Calculated properties

formula  symmetry  case  theory  remark  result
R-3 ZnPdF6(01-12) on F-43m ZnS(110)  -  -  r2SCAN+rVV10  -  work of separation W<sub>sep</sub> 0.648 J m⁻²; closest atomic contact across the interface 2.01 Å; interfacial dipole energy 1.40 eV
trichromium dicarbide  P4/mbm  +1.5% biaxial strain in the (110) plane  OFR2  -  mean density of states in a window of roughly ±0.2 eV centred on E<sub>F</sub> 0.950 states/eV per atom; strain energy 6.063 meV per atom; average in-plane stress (tensile positive) 7.873 GPa
Hg2P3Cl  C2/c  (110) surface, ending in P over Hg  r2SCAN  -  outward relaxation of surface P atoms relative to the slab center 0.04 Å
amorphous Y2O3  -  interstitial N, mean over sites  HSE06  this method failed its lab check; a learned potential made the glass  donor level (+/0) above E<sub>v</sub> 1.97 eV; donor level (+/0) below E<sub>c</sub> 3.18 eV; acceptor level (0/-) above E<sub>v</sub> 2.40 eV; acceptor level (0/-) below E<sub>c</sub> 2.75 eV; double acceptor level (-/2-) above E<sub>v</sub> 3.48 eV; double acceptor level (-/2-) below E<sub>c</sub> 1.67 eV
Mo2B3  Cmcm  -  PBEsol  -  mean density of states in a window of roughly ±0.4 eV centred on E<sub>F</sub> 0.424 states/eV per atom
CoPd<sub>3</sub>O<sub>6</sub>  Cmmm  -  HSE06  -  calculated band gap 1.27 eV
Na<sub>2</sub>MgCl<sub>4</sub>  Pbam  (010) surface, top layer Na, then Cl and, on the other side, top layer Cl, then Mg  r2SCAN  -  average surface energy of the two slab faces 0.28 J m⁻²; offset of occupied surface levels above the VB edge 0.61 eV; average isotropic surface stress (positive = tensile) 0.2 N/m
Tl<sub>2</sub>BiAuBr<sub>6</sub>  P1  -  r2SCAN+rVV10  -  energy above the convex hull 57 meV per atom; cohesive energy (E<sub>coh</sub>) 2.71 eV per atom; calculated density 6.44 g/cc; formation energy with SOC -0.633 eV per atom
CdSiPAs  I212121  -  LDA  -  calculated lowest direct bandgap 1.148 eV
Si(110)/Si<sub>3</sub>Ge(112) [diamond structure (110)] interface  -  -  r2SCAN+rVV10  -  work of separation W<sub>sep</sub> 3.55 J m⁻²; closest atomic contact across the interface 2.35 Å; interfacial dipole energy 0.0610 eV
ordered GaTe<sub>0.5</sub>Se<sub>0.5</sub>  Pnma  -  rVV10  without LO-TO splitting  highest optical phonon frequency at Γ 275 cm^-1
BaPdCuGa<sub>2</sub>  Cmme  nickel at the palladium position (Ni<sub>Pd</sub>), 1 in 6  r2SCAN  -  ΔE<sub>sub</sub> 0.97 eV